Calculated properties

Q: What does DFT (r2SCAN) give for BaSi4O9 (P-6c2)?
A: The Fröhlich α for holes is 6.9 and the Fröhlich α for electrons is 3.0.